PBEsol predicts that Cu3Sb [P63/mmc] has a volume of the unit cell of 114.5 Å³ and a number of formula units Z of 2.

LDA gives In3ScO6 [Cm] a volume of the unit cell of 251.5 Å³, a number of atoms in the cell of 20 and a volume per atom of 12.58 Å³.

rigid-ion Morse (force field) predicts that SnTiCa2O6 [Pmm2] (remark: doubtful) has a volume of the unit cell of 121.9 Å³ and a number of formula units Z of 1.

LDA predicts that Ge4S2SeTe [I-4m2] has a volume of the unit cell of 336.2 Å³, a number of formula units Z of 2 and a volume per atom of 21.01 Å³.

r2SCAN gives GaAu2Sc2 [P4/mbm] a volume of the unit cell of 193.9 Å³ and a number of atoms in the cell of 10.

SCAN0 predicts that BeHg2Se2Te [P3m1] has a volume of the unit cell (Z = 1) of 157.1 Å³.

r2SCAN gives dinickel germanide (Ni2Ge) [P63/mmc] a volume of the unit cell (Z = 2) of 69.00 Å³.

PBE gives Mg3BO3F3 [P63/m] a volume of the unit cell (20 atoms) of 215.6 Å³.